1. BeHgGe2P4 [I-4]: TASK calculated direct–fundamental bandgap difference (TASK) 0.30 eV
2. Na2Sn2O3 [I213]: TASK calculated direct–fundamental bandgap difference (TASK) 0.11 eV